{"formula": "InAsO4 (indium(III) arsenate)", "sg": "I-4, no. 82", "xc": "PBEsol", "remark": "doubtful", "reciprocal of the direction-averaged inverse hole effective mass [m0]": 4.124}
{"formula": "HgZn3S4", "sg": "P-43m", "xc": "r2SCAN", "energy separation between the two highest valence bands [eV]": 0.00}
{"formula": "LiGaSnS4", "sg": "I-4, no. 82", "xc": "PET-OMAD-S (machine-learned potential)", "lowest q = 0 optical phonon frequency ν_opt (minus sign if imaginary) [1/cm]": 94.50}
{"formula": "Al5Ti3O13", "sg": "P-1, no. 2", "xc": "BEEF-vdW", "remark": "the magnetic order is undecided", "magnetic moment per atom [μB per atom]": 0.0}
{"formula": "Ba4Ga2O7", "sg": "P21/c", "case": "K on Ba's site, site 4e at 0.25 0.55 0.79, in the growth that favours it most", "xc": "r2SCAN with HSE06 band edges", "defect formation energy at the valence band maximum (q = +1) [eV]": 1.16, "defect formation energy at the valence band maximum (q = -1) [eV]": 2.08}
{"formula": "CaAu4Ga2Al", "sg": "R-3m", "xc": "r2SCAN", "unscreened Drude plasma energy [eV]": 6.00, "lowest unscreened intraband plasma energy over electric-field directions [eV]": 3.33, "lowest plasmon frequency [eV]": 11.62, "Q_LSP (−ε′/ε″) at 633 nm": 0.37, "αs (opaque sample) [%]": 27, "T_vis of a 10 nm film [%]": 19}
{"formula": "YRuIn", "sg": "P-62m, no. 189", "xc": "r2SCAN", "abs. cross section per particle volume (small sphere in water, 400–700 nm) [μm²/μm³]": 18, "abs. cross section per particle volume (small sphere in water, 700–1350 nm) [μm²/μm³]": 4.2}
{"formula": "LiNb8O10", "sg": "I41/amd, no. 141", "xc": "r2SCAN", "4d-projected local density of states at the Fermi level per eV per niobium atom": 0.78, "2p-projected local density of states at the Fermi level per eV per oxygen atom": 0.11}